DFT results

r2SCAN meta-GGA predicts that K2MgTe2 in Ibam has a formation energy of -1.25 eV/atom.
PET-OMAD-S (machine-learned potential) gives ω-Nb in P6/mmm (+1.5% uniaxial strain along [1-100]) a lowest optical phonon at the zone centre (negative if imaginary) of -179.1 cm⁻¹.